Computed values

PET-OMat-S (machine-learned potential) gives W₃Ta₅ (Im3̄m) a cell volume V of 277.6 Å³, a number of atoms in the cell of 16 and a volume per atom of 17.35 Å³.

r2SCAN+rVV10 predicts that Ta5As4 (I4/m) has a cell volume V of 329.6 Å³, a number of formula units Z of 2 and a volume per atom of 18.31 Å³.

PBEsol gives SnSr₂O₄ (Cmce) a cell volume V of 415.3 Å³ and a number of atoms in the cell of 28.

r²SCAN gives Sr2Zn4SnSi3 (P-4m2) a cell volume V of 203.3 Å³ and a number of formula units Z of 1.